compound	space group	case	method	remark	result
RhBO3	R-3c	holes	HSE06 + SOC	-	Seebeck coefficient (1e+18 cm⁻³ doping, 300 K) 795 μV/K; Seebeck coefficient (1e+19 cm⁻³ doping, 300 K) 596 μV/K; Seebeck coefficient (1e+20 cm⁻³ doping, 300 K) 398 μV/K; Seebeck coefficient (1e+21 cm⁻³ doping, 300 K) 204 μV/K
Sn2PdFeNb2	I-42d	n-type carriers	HSE06 + SOC	-	Seebeck coefficient (1e+18 cm⁻³ doping, 300 K) -537 μV/K; Seebeck coefficient (1e+19 cm⁻³ doping, 300 K) -341 μV/K; Seebeck coefficient (1e+20 cm⁻³ doping, 300 K) -160 μV/K; Seebeck coefficient (1e+21 cm⁻³ doping, 300 K) -50 μV/K
ordered Mg0.75Zn0.25O	Cm	holes	HSE06 + SOC	-	Seebeck coefficient (1e+18 cm⁻³ doping, 300 K) 649 μV/K; Seebeck coefficient (1e+19 cm⁻³ doping, 300 K) 452 μV/K; Seebeck coefficient (1e+20 cm⁻³ doping, 300 K) 268 μV/K; Seebeck coefficient (1e+21 cm⁻³ doping, 300 K) 136 μV/K
CsCu2Br3	Cmcm	electrons	r2SCAN + SOC	-	Seebeck coefficient (1e+18 cm⁻³ doping, 300 K) -359 μV/K; Seebeck coefficient (1e+19 cm⁻³ doping, 300 K) -174 μV/K; Seebeck coefficient (1e+20 cm⁻³ doping, 300 K) -51 μV/K
grossite (Al4CaO7)	-	holes	r2SCAN + SOC	The holes are so heavy that they may hop rather than move in bands, which the calculation assumes	Seebeck coefficient (1e+18 cm⁻³ doping, 300 K) 754 μV/K; Seebeck coefficient (1e+19 cm⁻³ doping, 300 K) 556 μV/K; Seebeck coefficient (1e+20 cm⁻³ doping, 300 K) 359 μV/K; Seebeck coefficient (1e+21 cm⁻³ doping, 300 K) 171 μV/K
CuScGe	P-62m	holes	r2SCAN + SOC	The undoped crystal's own electrons and holes change the coefficient by 10 μV/K or more up to 10²¹ per cm³ at 300 K, up to 10²¹ at 600 K and up to 10²¹ at 900 K, and the second set's often at heavier doping and lower temperature too. Those values, of which some even have their sign reversed, hang on the overlap, and on giving electrons and holes the same relaxation time. r2SCAN can close a real gap. HSE06 gives these bands no gap	Seebeck coefficient (1e+18 cm⁻³ doping, 300 K) -13 μV/K; Seebeck coefficient (1e+19 cm⁻³ doping, 300 K) -13 μV/K; Seebeck coefficient (1e+20 cm⁻³ doping, 300 K) -14 μV/K; Seebeck coefficient (1e+21 cm⁻³ doping, 300 K) -5 μV/K
NaBC6H3F5	P21	n-type carriers	r2SCAN + SOC	-	Seebeck coefficient (1e+18 cm⁻³ doping, 300 K) -450 μV/K; Seebeck coefficient (1e+19 cm⁻³ doping, 300 K) -256 μV/K; Seebeck coefficient (1e+20 cm⁻³ doping, 300 K) -93 μV/K
BiAgS2	R-3m	n-type carriers	r2SCAN + SOC	The undoped crystal's own electrons and holes change the coefficient by 10 μV/K or more up to 10¹⁹ per cm³ at 600 K and up to 10²⁰ at 900 K, and the second set's often at heavier doping and lower temperature too. Those values, of which some even have their sign reversed, hang on the gap, and on giving electrons and holes the same relaxation time. r2SCAN usually makes a gap too narrow. HSE06 gives these bands a gap of 0.67 eV	Seebeck coefficient (1e+18 cm⁻³ doping, 300 K) -403 μV/K; Seebeck coefficient (1e+19 cm⁻³ doping, 300 K) -224 μV/K; Seebeck coefficient (1e+20 cm⁻³ doping, 300 K) -87 μV/K; Seebeck coefficient (1e+21 cm⁻³ doping, 300 K) -34 μV/K